Calculated properties

Ga4AsP3 (P-43m), P vacancy by r²SCAN with HSE06 band edges → E(+/3+) - E_VBM 0.07 eV, E_CBM - E(+/3+) 1.87 eV, E(−/+) - E_VBM 0.76 eV, E_CBM - E(−/+) 1.18 eV
In2LaSr (P4/mmm) by DFT-r2SCAN → Drude plasma energy ħΩ_p 3.65 eV, root mean square (RMS) electron velocity on the Fermi surface 5.03 ×10⁵ m/s, ρ0 × λ 20.6 ×10⁻¹⁶ Ω m², ħω_p,min 3.29 eV, maximum plasma frequency 4.27 eV, ρλ along the most favorable axis 16.4 ×10⁻¹⁶ Ω m²
NaDyNiWO6 (P21) by r²SCAN+U → maximum sphere-projected spin moment ms without 4f moments 1.70 μB, relative energy of the lowest-lying non-altermagnetic spin structure (lowest altermagnet taken as zero) -4.3 meV per magnetic atom
h-BN (P6_3/mmc), Be dopant on a B site next to a B-site vacancy by DFT-HSE06 (remark: Be_B–v_B(-3) may not be converged; Be_B–v_B(-4) may not be converged; Be_B–v_B can rearrange into a lower defect) → E(4−/3−) - E_VBM 5.18 eV, E_CBM - E(4−/3−) 0.37 eV
Sc2BiTe (R3m) by r²SCAN+rVV10 → real part of the dielectric constant at a wavelength of 633 nm 8.7, imaginary part of the relative permittivity at 633 nm 13
69.1SnO2–21.2Al2O3–9.7ZnO glass (mol%) by r²SCAN+rVV10 (remark: a learned potential made the glass) → average Born effective charge of Al 2.96 e, average Born effective charge of O -2.02 e, average Born effective charge of Sn 4.04 e, average Born effective charge of Zn 2.21 e
Fe2Ta2Y (I4/mmm) by DFT-r2SCAN → density of states at the Fermi level with spin-orbit coupling 0.48 per eV per atom, atomisation energy per atom including spin-orbit effects 5.55 eV per atom
PdPt3 (I4/mmm) by DFT-r2SCAN → formation energy from the elements -0.02 eV per atom
AlNiMg (Imma) by DFT-r2SCAN → R at λ = 450 nm 52 %, R at λ = 550 nm 54 %, R at λ = 633 nm 59 %, R at λ = 650 nm 60 %
MgSiAsP (Cc), Mg-site vacancy, in the growth that favours it most by r²SCAN with HSE06 band edges (remark: further charges may be stable) → formation energy with the Fermi level at midgap 2.15 eV
Sc2O2Se (P6_3/mmc), holes by r²SCAN with spin–orbit coupling → Seebeck coefficient at 900 K and a carrier concentration of 1e+18 cm⁻³ 628 uV/K, Seebeck coefficient at 900 K and a carrier concentration of 1e+19 cm⁻³ 431 uV/K, Seebeck coefficient at 900 K and a carrier concentration of 1e+20 cm⁻³ 243 uV/K, Seebeck coefficient at 900 K and a carrier concentration of 1e+21 cm⁻³ 104 uV/K
LaPO4 (001) with a W (110) overlayer by r²SCAN+rVV10 → vertical distance across the interface 1.80 angstrom